| Compound | Space group | Case | Method | Hole mass (harmonic mean over directions) [m_e] |
|---|---|---|---|---|
| NaAgTa2N4 | P1 | at 8 GPa | r²SCAN | 1.320 |